First-principles data

DFT-r2SCAN predicts that Y3IrO6 (space group R-3, No. 148) has a total spin moment of 0.00 μB per formula unit. DFT-r2SCAN gives K3Fe2NiF9 (space group P4/mmm) (remark: another spin order may be lower) a total spin moment of 6.13 μB per formula unit. DFT-r2SCAN predicts that Cs3OsF7 (space group P4/mbm, No. 127) has a total spin moment of 2.00 μB per formula unit. r2SCAN+rVV10 gives Li2CeBr6 (space group P-31m, No. 162) a total spin moment of 0.00 μB per formula unit.